DFT results

Li₃Ga₄ intermetallic (#115)
functional: linear response in PBEsol
electron-phonon coupling constant: 0.32

C40 TaGe₂
functional: linear response in PBEsol
electron-phonon coupling constant: 0.54